Simulation summary

crystal & space group & case & method & result \\
\hline
Tb2SiO4Se & Pbcm & at 600 K & DFT (r2SCAN) & lattice thermal conductivity within one 100 nm grain (a) 1.2 W/(m K); lattice thermal conductivity within one 100 nm grain (b) 1.8 W/(m K); lattice thermal conductivity within one 100 nm grain (c) 1.2 W/(m K) \\
trigonal CdMg2O3 & P-3m1, No. 164 & at 300 K & DFT (r2SCAN) & lattice thermal conductivity within one 100 nm grain (a) 9.1 W/(m K); lattice thermal conductivity within one 100 nm grain (b) 9.1 W/(m K); lattice thermal conductivity within one 100 nm grain (c) 3.7 W/(m K) \\
tetragonal AlBaGaS4 & P4/nbm, No. 125 & at 600 K & r2SCAN+rVV10 & lattice thermal conductivity within one 100 nm grain (a) 1.0 W/(m K); lattice thermal conductivity within one 100 nm grain (b) 1.0 W/(m K); lattice thermal conductivity within one 100 nm grain (c) 3.2 W/(m K) \\
AgSnO(PO4) & C2/c & at 600 K & DFT (r2SCAN) & lattice thermal conductivity within one 100 nm grain (a) 1.1 W/(m K); lattice thermal conductivity within one 100 nm grain (b) 1.4 W/(m K); lattice thermal conductivity within one 100 nm grain (c) 1.3 W/(m K) \\
FeBO3 & Pnma & at 600 K & r2SCAN+U & lattice thermal conductivity within one 100 nm grain (a) 4.5 W/(m K); lattice thermal conductivity within one 100 nm grain (b) 4.7 W/(m K); lattice thermal conductivity within one 100 nm grain (c) 4.2 W/(m K) \\
monoclinic CrF5Mn & C2/c, No. 15 & at 300 K & r2SCAN+U & lattice thermal conductivity within one 100 nm grain (a) 2.4 W/(m K); lattice thermal conductivity within one 100 nm grain (b) 1.2 W/(m K); lattice thermal conductivity within one 100 nm grain (c) 2.0 W/(m K) \\
SrNb2O4 & Pbcm & at 600 K & DFT (r2SCAN) & lattice thermal conductivity within one 100 nm grain (a) 11 W/(m K); lattice thermal conductivity within one 100 nm grain (b) 2.9 W/(m K); lattice thermal conductivity within one 100 nm grain (c) 10 W/(m K) \\
BaB2S3O13 & Pnma & at 300 K & DFT (r2SCAN) & lattice thermal conductivity within one 100 nm grain (a) 1.1 W/(m K) \\
orthorhombic S2SeY2 & Immm, No. 71 & at 300 K & r2SCAN+rVV10 & lattice thermal conductivity within one 100 nm grain (a) 7.0 W/(m K); lattice thermal conductivity within one 100 nm grain (b) 5.7 W/(m K); lattice thermal conductivity within one 100 nm grain (c) 2.8 W/(m K) \\
stannite-type copper zinc silicon selenide & - & at 300 K & DFT (r2SCAN) & lattice thermal conductivity within one 100 nm grain (a) 2.6 W/(m K); lattice thermal conductivity within one 100 nm grain (b) 2.6 W/(m K); lattice thermal conductivity within one 100 nm grain (c) 2.1 W/(m K) \\
orthorhombic AlCrS3 & Pnma, No. 62 & at 300 K & DFT (r2SCAN) & lattice thermal conductivity within one 100 nm grain (a) 3.8 W/(m K); lattice thermal conductivity within one 100 nm grain (b) 25 W/(m K); lattice thermal conductivity within one 100 nm grain (c) 4.3 W/(m K) \\
monoclinic NiS4Zr2 & Cm, No. 8 & at 600 K & DFT (r2SCAN) & lattice thermal conductivity within one 100 nm grain (a) 2.1 W/(m K); lattice thermal conductivity within one 100 nm grain (b) 4.0 W/(m K); lattice thermal conductivity within one 100 nm grain (c) 3.1 W/(m K) \\
tetragonal AgAlS4Zn2 & I-42m, No. 121 & at 600 K & DFT (r2SCAN) & lattice thermal conductivity within one 100 nm grain (a) 1.3 W/(m K); lattice thermal conductivity within one 100 nm grain (b) 1.3 W/(m K); lattice thermal conductivity within one 100 nm grain (c) 1.0 W/(m K) \\
HoVO4 & I41/a & at 600 K & DFT (r2SCAN) & lattice thermal conductivity within one 100 nm grain (a) 3.0 W/(m K); lattice thermal conductivity within one 100 nm grain (b) 3.0 W/(m K); lattice thermal conductivity within one 100 nm grain (c) 2.6 W/(m K) \\
monoclinic Cu2HgS2Se2Si & C2, No. 5 & at 300 K & DFT (r2SCAN) & lattice thermal conductivity within one 100 nm grain (a) 0.73 W/(m K); lattice thermal conductivity within one 100 nm grain (b) 0.88 W/(m K); lattice thermal conductivity within one 100 nm grain (c) 0.94 W/(m K) \\
trigonal CdNa2STe & P3m1, No. 156 & at 300 K & r2SCAN+rVV10 & lattice thermal conductivity within one 100 nm grain (a) 1.1 W/(m K); lattice thermal conductivity within one 100 nm grain (b) 1.1 W/(m K); lattice thermal conductivity within one 100 nm grain (c) 0.58 W/(m K) \\